Simulation summary

crystal & symmetry & system & method & deformation potential constant E1 for electrons [eV] \\
\hline
stannite-type CuZn2InSe4 & - & - & strained cells' levels (r2SCAN, without spin-orbit coupling) & 5.5 \\
monoclinic Cu2ZnSiTe2Se2 & C2, No. 5 & temperature: 600, bands: hse06, carriers: electrons, doping: 19 & strained cells' levels (r2SCAN, without spin-orbit coupling) & 4.1 \\
monoclinic Zn3Al2Te6 & C2, No. 5 & temperature: 900, bands: hse06, carriers: electrons, doping: 19 & strained cells' levels (r2SCAN, without spin-orbit coupling) & 3.1 \\
monoclinic Hg3W4Mo2Se12 & C2/m, No. 12 & temperature: 600, bands: hse06, carriers: electrons, doping: 19 & strained cells' levels (r2SCAN, without spin-orbit coupling) & 2.0 \\
monoclinic BaSnI4 & P2/c, No. 13 & - & strained cells' levels (r2SCAN, without spin-orbit coupling) & 1.4 \\
tetragonal ordered ZnSb1.5As0.5 & P41, No. 76 & temperature: 900, bands: hse06, carriers: electrons, doping: 19 & strained cells' levels (r2SCAN, without spin-orbit coupling) & 2.4 \\